{"formula": "BeCd3Te4", "sg": "P3m1, trigonal", "xc": "r²SCAN", "volume of the conventional unit cell (8 atoms) [Å³]": 256.5}
{"formula": "Ba3Si4P6", "sg": "P21/m, monoclinic", "xc": "r2SCAN+rVV10", "conventional cell volume (Z = 2) [Å³]": 624.8, "volume per atom [Å³]": 24.03}
{"formula": "BeP2", "sg": "P42/ncm, tetragonal", "xc": "HSE", "unit-cell volume [Å³]": 194.5, "number of atoms in the cell": 12}
{"formula": "K2AgNiBr6", "sg": "R-3, rhombohedral", "xc": "SevenNet-0 (machine-learned potential)", "volume of the unit cell (hexagonal axes) [Å³]": 877.2, "number of atoms in the cell": 30}
{"formula": "zincblende GaSb", "xc": "r2SCAN+D4", "unit cell volume [Å³]": 227.5, "number of atoms in the cell": 8}
{"formula": "ordered Cd0.25Hg0.75Se0.125S0.125Te0.75", "sg": "R3m, rhombohedral", "xc": "PET-OMat-S (machine-learned potential)", "unit cell volume (hexagonal axes) [Å³]": 1664, "number of atoms in the cell": 48}
{"formula": "Sn2CGe", "sg": "P-4m2, tetragonal", "xc": "r²SCAN", "unit-cell volume [Å³]": 87.52, "number of atoms in the cell": 4, "volume per atom [Å³]": 21.88}
{"formula": "NaRh2B2", "sg": "Fddd, orthorhombic", "xc": "r²SCAN", "volume of the conventional unit cell (80 atoms) [Å³]": 1114, "volume per atom [Å³]": 13.93}
{"formula": "CuSe2Cl", "sg": "P21/c, monoclinic", "xc": "rVV10", "unit cell volume (Z = 4) [Å³]": 388.3, "volume per atom [Å³]": 24.27}
{"formula": "ScAgGa", "sg": "P-6m2, hexagonal", "xc": "MACE-MPA-0 (machine-learned potential)", "volume of the unit cell [Å³]": 56.46, "number of atoms in the cell": 3}
{"formula": "CaAl2Ge2", "sg": "P-3m1", "xc": "r²SCAN", "cell volume V [Å³]": 107.4, "number of formula units Z": 1, "volume per atom [Å³]": 21.48}
{"formula": "HfNb3Co8Ru4", "sg": "Pm-3m", "xc": "SevenNet-l3i5 (machine-learned potential)", "conventional cell volume [Å³]": 214.7, "number of formula units Z": 1}
{"formula": "Cd2STe", "sg": "R3m, rhombohedral", "xc": "AM05", "volume of the conventional unit cell (hexagonal axes) [Å³]": 357.4, "number of formula units Z": 3}
{"formula": "ScTiCu4GeAl", "sg": "P4/mmm, tetragonal", "xc": "r²SCAN", "unit-cell volume (Z = 1) [Å³]": 111.4, "volume per atom [Å³]": 13.93}
{"formula": "Sc3AsS2", "sg": "P-3m1, trigonal", "xc": "r²SCAN", "conventional cell volume (Z = 1) [Å³]": 111.7, "volume per atom [Å³]": 18.62}
{"formula": "ordered In0.5Ga0.5Te", "sg": "Pmn21, orthorhombic", "xc": "PET-OMAD-S (machine-learned potential)", "unit cell volume (8 atoms) [Å³]": 221.6}
{"formula": "Ca4LaN3", "sg": "R-3m, rhombohedral", "xc": "vdW-DF-cx", "cell volume V (hexagonal axes, Z = 3) [Å³]": 534.5}
{"formula": "Sr2In2Bi2As", "sg": "C2/m, monoclinic", "xc": "r2SCAN+rVV10", "volume of the conventional unit cell [Å³]": 438.2, "number of formula units Z": 2}
{"formula": "KZrPBr2", "sg": "P-6m2, hexagonal", "xc": "PET-MAD-S 1.6 (machine-learned potential)", "volume of the unit cell [Å³]": 157.1, "number of atoms in the cell": 5}
{"formula": "CsSiTe2", "sg": "P1, triclinic", "xc": "r²SCAN", "volume of the unit cell (16 atoms) [Å³]": 798.2, "volume per atom [Å³]": 49.89}
{"formula": "NbIr", "sg": "P21/m, monoclinic", "xc": "SOGGA11", "cell volume V (Z = 2) [Å³]": 64.74}
{"formula": "Sb2OS2", "sg": "P-1, triclinic", "xc": "HSE06+D3", "volume of the unit cell [Å³]": 413.2, "number of formula units Z": 4, "volume per atom [Å³]": 20.66}
{"formula": "Ca2Lu3N4", "sg": "P-3m1, trigonal", "xc": "r²SCAN", "conventional cell volume [Å³]": 148.0, "number of formula units Z": 1}
{"formula": "Ta2Se5", "sg": "Cmmm", "xc": "vdW-DF", "volume of the conventional unit cell (Z = 2) [Å³]": 427.5}